Calculated properties

[r2SCAN] As segregated at the SiO2/Si(111) interface on the Si site, abrupt interface model, 1.95 x 10^14 cm^-2 (remark: an idealized interface; this method failed its lab check): segregation energy (from the interior of Si) = -0.12 eV
[r2SCAN] Cl_i at the Si0.5Ge0.5/Si(110) heterointerface, 0.6 x 10^14 cm^-2 (remark: the alloy is an ordered stand-in): segregation energy (from the interior of Si) = -0.24 eV, segregation energy (from the interior of Si0.5Ge0.5) = 0.04 eV
[r2SCAN] fluorine interstitial at the interface between In0.25Ga0.75As and the GaAs(001) substrate, 0.78 x 10^14 cm^-2: segregation energy (from the interior of GaAs) = -0.18 eV, segregation energy (from the interior of In0.25Ga0.75As) = 0.01 eV
[HSE06] Li in an interfacial interstitial site of the Ge-on-Si(110) heterostructure, 1.59 x 10^14 cm^-2: segregation energy (from the interior of Si) = -0.08 eV, segregation energy (from the interior of Ge) = 0.02 eV, partition energy (inside Ge less inside Si) = -0.10 eV
[r2SCAN] scandium sitting on aluminum or gallium sites where the AlN layer meets the underlying GaN(0001), 2.85 x 10^14 cm^-2: segregation energy (from the interior of GaN) = -0.09 eV, segregation energy (from the interior of AlN) = 0.05 eV, partition energy (inside AlN less inside GaN) = -0.14 eV, shift of the band offsets (AlN less GaN) = -0.02 eV
[r2SCAN] O as an interstitial at the interface of PtSi(110) on Si0.5Ge0.5(111), 1.25×10¹⁴ per cm² (remark: another sort of site lies lower; an idealized interface; this method failed its lab check): segregation energy (from the interior of Si0.5Ge0.5) = -1.05 eV, segregation energy (from the interior of PtSi) = -3.16 eV, partition energy (inside PtSi less inside Si0.5Ge0.5) = 2.11 eV
[r2SCAN] Pt substituting for Ti at the TiN(001)/InP(001) interface, 1.43 x 10^14 cm^-2 (remark: the contact is strongly strained; an idealized interface; this method failed its lab check on Si and Ge): segregation energy (from the interior of TiN) = -4.22 eV
[r2SCAN] palladium substitution for titanium at the TiSi(010)/Si(110) interface, 0.8 x 10^14 cm^-2 (remark: another sort of site lies lower; a nearly equal site gives another shift; the contact is strongly strained; an idealized interface; this method failed its lab check): segregation energy (from the interior of TiSi) = -0.80 eV
[HSE06] boron sitting on gallium or indium sites where the In0.25Ga0.75As layer meets the underlying GaAs(001), 1.56 x 10^14 cm^-2: segregation energy (from the interior of GaAs) = -0.08 eV, segregation energy (from the interior of In0.25Ga0.75As) = 0.03 eV, partition energy (inside In0.25Ga0.75As less inside GaAs) = -0.11 eV, shift of the band offsets (In0.25Ga0.75As less GaAs) = 0.00 eV
[r2SCAN] Ga segregated at the SiO2/Si(001) interface on the Si site, abrupt interface model, 1.69 x 10^14 cm^-2 (remark: a nearly equal site gives another shift; an idealized interface; this method failed its lab check): segregation energy (from the interior of Si) = -0.08 eV